First-principles data

## AuInHfO₅ in C2/m, monoclinic
r2SCAN results
unit cell volume (Z = 4): 504.0 Å³

## δ′-dititanium nitride
PET-OMAD-S (machine-learned potential) results
unit cell volume (12 atoms): 147.9 Å³

## face-centered cubic tantalum
revPBE results
unit cell volume: 76.30 Å³
number of atoms in the cell: 4

## PbCdSSe in Pmm2, orthorhombic
PBE results
unit cell volume: 109.4 Å³
number of formula units Z: 1
volume per atom: 27.36 Å³

## TiW₂O₈ in Cm, monoclinic
r²SCAN+U results
unit cell volume (22 atoms): 295.9 Å³

## WGeSi in P4/mmm, tetragonal
PET-OMat-S (machine-learned potential) results
unit cell volume: 87.14 Å³
number of formula units Z: 2

## SiBCNH₃Cl₅ in P2₁/m, monoclinic
r2SCAN results
unit cell volume: 463.4 Å³
number of formula units Z: 2

## RbHgGaF₆ in P312, trigonal
HISS+SOC results
unit cell volume (9 atoms): 165.0 Å³
volume per atom: 18.34 Å³

## MgZn2Te3 in Imm2
r2SCAN results
unit cell volume: 363.2 Å³
number of atoms in the cell: 12

## Hf₂O₂SeS in P2₁, monoclinic
PBE results
unit cell volume (12 atoms): 193.0 Å³
volume per atom: 16.08 Å³

## Ag₄RuO₅ in I4/m, tetragonal
r2SCAN results
unit cell volume (Z = 2): 267.2 Å³

## MoTeS4 in P2/m
r²SCAN+rVV10 results
unit cell volume: 135.9 Å³
number of atoms in the cell: 6

## K₂HfBr₄Cl₂ in C2/m, monoclinic
r²SCAN+rVV10 results
unit cell volume: 541.6 Å³
number of atoms in the cell: 18
volume per atom: 30.09 Å³

## B2 ruthenium aluminide in Pm3̄m, cubic
r2SCAN results
unit cell volume: 26.64 Å³
number of formula units Z: 1
volume per atom: 13.32 Å³

## TlCa2Mo2ReO12 in I41/a
r2SCAN results
unit cell volume: 1031 Å³
number of formula units Z: 4

## Li₃Ni₂SbO₆ in C2/m, monoclinic
r²SCAN+U results
unit cell volume (Z = 2): 224.4 Å³

## Ca₂Mg₂CuP₃ in P6₃/mmc, hexagonal
r2SCAN results
unit cell volume (16 atoms): 323.4 Å³

## YHfGe₂N₅ in Cmme, orthorhombic
r2SCAN results
unit cell volume (36 atoms): 456.8 Å³

## Cr3Si-type triniobium aluminide
r2SCAN results
unit cell volume: 139.0 Å³
number of atoms in the cell: 8
volume per atom: 17.37 Å³

## Na3NO4 in R3c
PBEsol results
unit cell volume (hexagonal axes, Z = 6): 541.9 Å³

## In₅AlS₉ in P6₃cm, hexagonal
r²SCAN+rVV10 results
unit cell volume (30 atoms): 657.6 Å³
volume per atom: 21.92 Å³

## Mg₄Ga₂N in I4₁/amd, tetragonal
PBEsol results
unit cell volume: 451.7 Å³
number of formula units Z: 4

## CuGa₂Se₄ in P4̄2m, tetragonal
r2SCAN results
unit cell volume (7 atoms): 163.8 Å³
volume per atom: 23.40 Å³

## ordered Mg₀.₅Cd₀.₅S in P4/mmm, tetragonal
HSEsol results
unit cell volume (4 atoms): 74.36 Å³

## InBPAs in Pmm2, orthorhombic
PET-MAD-S 1.6 (machine-learned potential) results
unit cell volume (4 atoms): 75.68 Å³

## AgGaAl in P3m1, trigonal
r2SCAN results
unit cell volume: 50.01 Å³
number of atoms in the cell: 3

## SrVO₃ in R3̄m, rhombohedral
r2SCAN results
unit cell volume (hexagonal axes): 1052 Å³
number of formula units Z: 18

## titanium orthosilicate in C222₁, orthorhombic
SevenNet-0 (machine-learned potential) results
unit cell volume (Z = 8): 934.9 Å³

## ScCo₂Pt in P4mm, tetragonal
r2SCAN results
unit cell volume: 344.6 Å³
number of formula units Z: 6
volume per atom: 14.36 Å³

## HfTaC₂ in P4/nmm, tetragonal
r2SCAN results
unit cell volume: 93.91 Å³
number of formula units Z: 2

## CaSnF6 in Fm-3m
r²SCAN+rVV10 results
unit cell volume (Z = 4): 593.0 Å³

## Cr₂₃C₆ in Fm3̄m, cubic
PBE0 results
unit cell volume: 1392 Å³
number of formula units Z: 4
volume per atom: 12.00 Å³